Simulation summary

Task: estimate the HSE06 result for AgK₂AsCl₆ in R3̄.
Answer: calculated band gap E_g 2.45 eV